Calculations on SrCaPd2Al4Si2 (C2, #5) ((100) in-plane biaxial strain of +2.4%) with DFT (r2SCAN) yield a longest distance from Ca to its first shell of neighbours of 3.652 Å and a strain normal to the (100) plane of -2.105 %.